DFT results

When KIn2TiCl6 (P-1) is calculated with r2SCAN+U+rVV10 shifted to the HSE06 gap, the refractive index at 589 nm (at 39° from a) is 1.97, the refractive index at 589 nm (at 6° from c) is 2.01 and the refractive index at 589 nm (at 23° from b) is 2.03.
When AlKAs2O7(1-10) (P-1, No. 2) (outermost layer 2 O, subsurface 2 O and Al, from the bulk band edges) is calculated with HSE06, the surface ionization energy is 8.70 eV.
When Pr2MgNi2 (P4/mbm) is calculated with r2SCAN, the rms displacement along one axis at 0 K (Pr) is 0.039 Å, the rms displacement along one axis at 0 K (Mg) is 0.063 Å and the rms displacement along one axis at 0 K (Ni) is 0.055 Å.
We ran r2SCAN on AlAuPd (P-1, No. 2) and found that its unscreened plasma energy of free electrons is 6.05 eV, its least unscreened plasma energy over polarisations is 5.28 eV, its plasmonic quality −ε1/ε2 at 633 nm is 0.48, its sunlight absorbed by an opaque piece is 34 %, its daylight through a 10 nm film is 31 % and its width of hyperbolic range is 0.00 eV.
We ran HSE06 on Mg on Y's site in CaYCuTeSe2 (Cmcm) and found that its transition level above valence band (0/-1) is 0.03 eV and its transition level below conduction band (0/-1) is 1.44 eV.
We ran r2SCAN+U+rVV10 on VCl4 (P-1, No. 2) (remark: Some of its fitted couplings may be false, so none of these values can be relied on) and found that its mean field temperature is 8.2 K, its Curie Weiss temperature is 8.0 K and its magnon bandwidth is 8.2 meV.
When Co9Ge4B2 (I-42m, No. 121) is calculated with r2SCAN, the states at the Fermi level is 0.40 per eV per atom.
When HgPdHf4 (P4/mmm, No. 123) is calculated with r2SCAN, the lowest optical phonon at the zone centre (negative if imaginary) is 55.08 cm⁻¹.
We ran r2SCAN+SOC on GaInTe (P3m1, No. 156) (+2% uniaxial strain along [0001]) and found that its calculated band gap is 0.00 eV.
When InZnCuRh (F-43m, No. 216) is calculated with r2SCAN, the electrons per atom (filled shells, In 5s) is 1.2, the band centre from the Fermi level (filled shells, In 5s) is -6.85 eV, the electrons per atom (filled shells, In 5p) is 2.7 and the band centre from the Fermi level (filled shells, In 5p) is -3.86 eV.
When CsRbIrF6 (P312) is calculated with r2SCAN, the mean Bader basin volume (Cs) is 38.3 Å³, the mean Bader basin volume (Rb) is 26.2 Å³, the mean Bader basin volume (Ir) is 12.4 Å³ and the mean Bader basin volume (F) is 17.0 Å³.
We ran PBEsol on Ba2SrPbS4 (P2/m) and found that its lowest optical phonon at the zone centre (negative if imaginary) is 41.25 cm⁻¹, its mean electronic relative permittivity is 6.188 and its long-wavelength refractive index (mean over directions) is 2.487.
We ran HSE06 on ThCeO4 (I4_1/amd, No. 141) and found that its calculated least direct gap is 3.55 eV.
When ScNaCl4 (C2/c, No. 15) is calculated with r2SCAN+rVV10 shifted to the HSE06 gap, the refractive index at long wavelengths is 1.74, the electronic permittivity is 3.02, the refractive index at 589 nm is 1.77, the birefringence at long wavelengths is 0.038, the birefringence at 589 nm is 0.044 and the Abbe number is 32.
When Ag2IrSc3 (Cmmm, No. 65) is calculated with r2SCAN, the plasma frequency is 4.18 eV, the rms Fermi velocity is 4.58 ×10⁵ m/s, the resistivity times mean free path is 13.7 ×10⁻¹⁶ Ω m², the lowest plasma frequency is 3.90 eV, the highest plasma frequency is 4.39 eV and the resistivity times mean free path along best axis is 11.6 ×10⁻¹⁶ Ω m².
We ran r2SCAN+rVV10 on trigonal SiO2 (10-10) with a BeTe (110) overlayer and found that its shortest distance across is 1.49 Å.
We ran r2SCAN on Na2LiIrO4 (P2/m) (at 600 K) and found that its median speed (heat carriers along the best direction) is 2.7 km/s and its median lifetime (heat carriers along the best direction) is 1.8 ps.
We ran r2SCAN+U on CrCaF5 (C2/c, No. 15) and found that its rms displacement at 298 K (F, a) is 0.140 Å, its rms displacement at 298 K (F, b) is 0.134 Å and its rms displacement at 298 K (F, c) is 0.139 Å.
We ran r2SCAN on LaPdPtAl (R3m) and found that its wavelength (dip in reflectance) is 520 nm and its reflectance (dip in reflectance) is 38 %.
We ran r2SCAN on Li3Y3TiS8 (R-3m) and found that its nearest neighbours (Ti–S) is 2.48 Å, its nearest neighbours (Li–S) is 2.68 Å and its nearest neighbours (Y–S) is 2.70 Å.
We ran r2SCAN + SOC on Au2PdMn2 (C2/m, No. 12) and found that its magnetic anisotropy constant is 0.70 MJ/m³.
We ran PBEsol on ordered RuSi0.75Ge0.25 (R3, No. 146) (+2.4% uniaxial strain along [1-100]) and found that its energy relative to the unstrained cell is 6.122 meV/atom and its uniaxial stress, positive in tension is 6.170 GPa.
We ran r2SCAN on AlMoSi(2-1-11) (P3_212, No. 153) and found that its surface energy is 2.15 J/m².
When Ba2ZnAs2 (010) with a TiN (100) overlayer is calculated with r2SCAN+rVV10 (remark: this method failed a lab check: work of separation), the work of separation is 0.685 J/m².
We ran r2SCAN+U on Np3AcTl4O12 (C2/m, No. 12) and found that its mean Bader charge (Tl) is 0.76 e, its mean Bader charge (Ac) is 2.33 e, its mean Bader charge (Np) is 2.80 e and its mean Bader charge (O) is -1.15 e.
When MnKGeF5 (C2/c, No. 15) is calculated with r2SCAN+U, the hole mass (at 5° from [101]) is 4.0 m_e, the hole mass (along b) is 13 m_e and the hole mass (at 5° from [10−1]) is 17 m_e.
We ran MACE-MPA-0 (machine-learned potential) on ordered YScSe0.5S1.5 (Pm, No. 6) and found that its shear modulus (Hill average) is 51.09 GPa, its Young's modulus (Hill average) is 126.8 GPa, its highest zone-centre vibration of the computed cell is 293.2 cm⁻¹, its energy of mixing from YScSe2 and YScS2 in the R3m structure is 24.27 meV/atom, its Poisson's ratio (Hill average) is 0.241 and its longitudinal speed of sound in a polycrystal is 5.807 km/s.
We ran r2SCAN on PdCa2BaO5 (Immm, No. 71) and found that its wavelength (dip in reflectance) is 570 nm and its reflectance (dip in reflectance) is 15 %.
When PtNO2F6 (Cmmm, No. 65) (at 8 GPa) is calculated with r2SCAN+D3(BJ), the volume is 10.6 Å³ per atom.
When ordered Ba0.5Ca0.5Au (Amm2, No. 38) is calculated with r2SCAN, the reflectance (450 nm) is 34 %, the reflectance (550 nm) is 32 %, the reflectance (633 nm) is 51 % and the reflectance (650 nm) is 52 %.
When Au5Ag12Cu (C2/m, No. 12) is calculated with r2SCAN, the states at the Fermi level is 0.23 per eV per atom.
When FeTi2O5 (Cmcm) (start: r²SCAN+U) is calculated with G₀W₀@r2SCAN+U, the band gap by G0W0 from r2SCAN+U is 1.20 eV, the least direct gap within one spin by G0W0 from r2SCAN+U is 1.23 eV, the splitting of the conduction edge between the spins by G0W0 from r2SCAN+U is 0.00 eV and the splitting of the valence edge between the spins by G0W0 from r2SCAN+U is 0.00 eV.